| formula | space group | functional | CV(298 K) from r2SCAN harmonic phonons [J/(mol K)] | experiment |
|---|---|---|---|---|
| strontium peroxide (SrO2) | I4/mmm | r²SCAN, harmonic, at constant volume | 63.9 | heat capacity 16.5 cal/(mol K) (298.15 K) |